ordered Hg₀.₅Mg₀.₅S (space group R3m); PBEsol; average volume per atom: 24.0 Å^3/atom
Ta₂VNbC₂ (space group P3m1); MACE-MPA-0 (machine-learned potential); elastic stiffness c44: 82.87 GPa; polycrystalline Poisson's ratio ν (Hill average): 0.314; longitudinal wave velocity of the polycrystalline aggregate: 6.072 km s⁻¹; v_t (polycrystal): 3.162 km s⁻¹; θ_D from elastic constants: 445.0 K
Pb₂ZnSe₂Te (space group I4/mmm); PET-MAD-S 1.6 (machine-learned potential); bulk modulus B_0: 45 GPa
CrVMoO7 (space group R3); r2SCAN+U; computed energy band gap: 2.53 eV
LiSrPd (space group P4/nmm); PET-OMAD; thermal pressure coefficient at 300 K from a machine-learning potential: 2.05 MPa/K
RbNa₂BN₂ (space group Immm); PBEsol, harmonic; lowest Γ-point optical phonon frequency (PBEsol, negative if imaginary): 101 1/cm; PBEsol wavenumber of the highest mode at q = 0 with no LO-TO correction: 1633 1/cm; minimum phonon wavenumber over wave vectors that double the unit cell (DFT-PBEsol, negative when imaginary): -144 1/cm; largest imaginary phonon frequency from PBEsol (shown as negative, 0 if none): -144 1/cm; highest phonon frequency calculated with PBEsol: 1713 1/cm
Rb₃BiBr₆ (space group P4₂/m); r2SCAN; optical dielectric constant: 3.37
Pd₂CuAu (space group P3m1); PET-OMat-S (machine-learned potential); bulk modulus B_0: 151 GPa
hexagonal GST147; optB86b-vdW; average volume per atom: 31.6 Å^3/atom
RbMgGaF₆ (space group F-43m); r2SCAN; D_calc: 4.00 g/cc; E_compound − E_competing phases: 56 meV/atom; atomization energy per atom: 4.40 eV atom⁻¹
SrPb(TeO₃)₂ (space group Pm); r2SCAN; static ε_r: 30.4
Cu₂CdSnTe₄ (space group Pmn2₁); r2SCAN+rVV10; D_calc: 6.07 g/cc; E_compound − E_competing phases: 19 meV/atom; atomization energy per atom: 3.12 eV atom⁻¹; vs expt.: Cu2CdSnTe4 (tetragonal, I-42m): density = 6.1318 g/cm³ (calculated from lattice parameters, X-ray diffraction)